* SnHgCu2SeS3 (Cm, No. 8): r2SCAN + SOC (remark: The undoped crystal's own electrons and holes change the coefficient by 10 μV/K or more up to 10¹⁹ per cm³ at 300 K, up to 10²⁰ at 600 K and up to 10²⁰ at 900 K, and the second set's often at heavier doping and lower temperature too. Those values, of which some even have their sign reversed, hang on the gap, and on giving electrons and holes the same relaxation time. r2SCAN usually makes a gap too narrow. HSE06 gives these bands a gap of 0.62 eV) smallest eigenvalue of the σ/τ tensor at zero doping and 300 K 0.48 ×10¹⁸ per Ω m s, smallest eigenvalue of the σ/τ tensor at zero doping and 600 K 1.7 ×10¹⁸ per Ω m s, smallest eigenvalue of the σ/τ tensor at zero doping and 900 K 3.4 ×10¹⁸ per Ω m s
* AlNdGe2O7 (P21/c, No. 14): r²SCAN Nd-projected mean phonon frequency 147 cm⁻¹, Al-projected mean phonon frequency 434 cm⁻¹, Ge-projected mean phonon frequency 304 cm⁻¹, O-projected mean phonon frequency 482 cm⁻¹
* ThBaSb2 (R-3m, No. 166): r2SCAN+rVV10 shifted to the HSE06 gap computed absorption threshold measured from the band-gap energy 0.54 eV, E_onset (direct absorption, α = 10/μm) 1.03 eV, coefficient of direct absorption for 589 nm light 34 per μm, ideal solar conversion efficiency of a 0.5 micron thick PV cell without phonon-assisted absorption 3.0 %
* Ir8YSr3 (P-4m2, No. 115): r²SCAN ρλ 26.6 10⁻¹⁶ Ω m², ρλ figure of merit along the optimum axis 25.7 10⁻¹⁶ Ω m², resistivity × electron MFP, worst axis 28.8 10⁻¹⁶ Ω m², spin polarization of the current (negative for minority spin) 0.00 %
* Ti4N (Cmmm, No. 65): N12-SX density of states within about 0.4 eV of the Fermi energy 0.395 states/eV per atom
* Ga4Rh5Ni (P4/mmm, No. 123): r2SCAN + SOC spin magnetization 0.15 T
* Ag3Pd2Sr2 (C2/m, No. 12): r²SCAN B0 62 GPa
* Ga3LaSrO7 (Cmm2, No. 35): r²SCAN volumetric mass density 5.26 g cm⁻³, E_hull (compound itself excluded from the hull) -13 meV atom⁻¹, E_coh per atom 5.53 eV/atom [experiment: Ga3LaSrO7 (P-421m): density 5.25 g/cm³ (single crystal, 298 K, approximate, pink Er-doped crystal, specific gravity)]
* Tl2Cs4O (R-3m, No. 166): r²SCAN electron occupation of the 5p subshell per cesium atom 5.9, normalized first moment of the occupied Cs 5p projected density of states about EF -10.38 eV, electron occupation of the 6s subshell per thallium atom 1.6, normalized first moment of the occupied Tl 6s projected density of states about EF -5.81 eV, electron occupation of the 6p subshell per thallium atom 2.1, normalized first moment of the occupied Tl 6p projected density of states about EF -1.50 eV
* SrBiO(AsO4) (P-1): HSE computed Eg (direct) 4.58 eV, computed electronic band gap Eg with SOC included 4.28 eV, computed Eg^dir (with SOC) 4.28 eV
* Hf3SnO8 (P2), holes: r2SCAN + SOC maximum PF/τ at 300 K 17 ×10¹⁰ W/(m K² s), maximum PF/τ at 600 K 29 ×10¹⁰ W/(m K² s), maximum PF/τ at 900 K 33 ×10¹⁰ W/(m K² s)
* K2SmMoO8P (Ibca, No. 73): r2SCAN shifted to the HSE06 gap refractive index n along [100] at λ = 589 nm 1.73, refractive index nb at 589 nm 1.76, refractive index for 589 nm light polarised parallel to the c-axis 1.73